| formula | symmetry | system | method | result |
|---|---|---|---|---|
| orthorhombic IrSiP | Pmn2₁, No. 31 | - | r2SCAN | longest Si–X distance (X = first-shell neighbor) 2.460 angstrom |
| monoclinic zinc pyroarsenate | C2/c, No. 15 | Zn monovacancy (VZn), site 8f at 0.18 0.31 0.71 | r2SCAN with HSE06 band edges | number of unpaired electrons (q = +2) 0.00; number of unpaired electrons (q = +1) 1; number of unpaired electrons (q = 0) 0.00; number of unpaired electrons (q = -1) 1; number of unpaired electrons (q = -2) 0.00 |
| orthorhombic SnIrY | Pnma, No. 62 | - | r2SCAN | average self-force constant of Y 99 N/m; average self-force constant of Ir 129 N/m; average self-force constant of Sn 158 N/m |
| orthorhombic SnSr₃O₄ | Pbcm, No. 57 | - | r2SCAN | mass density 5.36 g cm⁻³; signed distance to the hull of all other phases (positive above) 72 meV/atom; cohesive energy Ec 5.07 eV per atom |